First-principles data

crystal  symmetry  case  functional  remark  result
NaP4N7  #15  -  HSE06  -  a-axis lattice thermal conductivity at 300 K (BTE, HSE06) 12.12 W/m-K; κ_lat along the b axis at 300 K from the phonon Boltzmann equation in HSE06 16.49 W/m-K; HSE06 lattice thermal conductivity κ_lat in the c direction at 300 K from the phonon Boltzmann equation 28.74 W/m-K; Λ at κ_cum/κ_L = 0.5 (HSE06 phonon BTE, 300 K) 82.0 nm; direction-averaged LTC in the isotopically pure limit at 300 K (phonon BTE at the HSE06 level) 18.73 W/m-K; relative contribution of four-phonon processes to the scattering of heat-carrying modes at 300 K, from the Boltzmann transport equation with HSE06 10.1 %
MgSnSi2O6  -  sheet, two layers, parallel, Sn over Mg  HSE06+D3  doubtful: two programs disagree under rev-vdW-DF2  theoretical minimum vertical band gap 2.579 eV